With DFT-r2SCAN, we obtain for Nb2RhPt [No. 139] a bulk elastic modulus of 244 GPa.

Calculations on NaAlSbH [No. 186] (constrained to the NaAlAsH lattice) with DFT-r2SCAN yield a lowest optical phonon frequency at Γ (imaginary shown as negative) of 60.63 1/cm.

Calculations on CuCd2GaS4 [Cm] with r2SCAN+SOC (remark: The undoped crystal's own electrons and holes change the coefficient by 10 μV/K or more up to 10¹⁸ per cm³ at 300 K, up to 10¹⁹ at 600 K and up to 10²⁰ at 900 K, and the second set's often at heavier doping and lower temperature too. Those values, of which some even have their sign reversed, hang on the gap, and on giving electrons and holes the same relaxation time. r2SCAN usually makes a gap too narrow. HSE06 gives these bands a gap of 1.13 eV) yield an undoped electrical conductivity over relaxation time along the best-conducting direction at room temperature of 0.017 ×10¹⁸ per Ω m s, an undoped electrical conductivity over relaxation time along the best-conducting direction at 600 K of 0.57 ×10¹⁸ per Ω m s, an undoped electrical conductivity over relaxation time along the best-conducting direction at 900 K of 2.2 ×10¹⁸ per Ω m s, a second-highest principal conductivity over scattering time at room temperature without doping of 0.010 ×10¹⁸ per Ω m s, a second-highest principal conductivity over scattering time at 600 K without doping of 0.36 ×10¹⁸ per Ω m s and a second-highest principal conductivity over scattering time at 900 K without doping of 1.4 ×10¹⁸ per Ω m s.

Calculations on Ag5InSn [No. 15] with DFT-r2SCAN yield a per-atom electron population of the occupied Ag(4d) states of 9.8, an EF-referenced center of mass of the occupied Ag 4d partial DOS of -5.17 eV, a per-atom electron population of the occupied In(5s) states of 1.4, an EF-referenced center of mass of the occupied In 5s partial DOS of -5.88 eV, a per-atom electron population of the occupied In(5p) states of 2.5 and an EF-referenced center of mass of the occupied In 5p partial DOS of -3.29 eV.

With r2SCAN+rVV10 on a learned potential's paths, we obtain for zinc vacancy hopping in ordered ZnTe0.5Se0.5 [No. 115] (ion charge: 2, path: the easiest that leads in all three directions) a 3D migration barrier of 1.24 eV.

With r2SCAN+rVV10, we obtain for a-Sb–Se (27 at.% Sb and 73 at.% Se) (remark: this method failed its lab check; its conductivities tend to be low) a κAF at room temperature of 0.153 W/mK and a Dth at room temperature of 0.117 mm²/s.

Calculations on NiMn4O8 [No. 12] with r2SCAN+U yield a maximum magnetic moment on an individual atom of 3.33 μ_B, a saturation magnetization of 0.96 T and an energy of the lowest non-ferromagnetic order relative to the ferromagnetic state of -36 meV per magnetic atom.

With DFT-HSE06, we obtain for BaZrN2 [No. 129] a magnetization M of 0.00 μB/atom.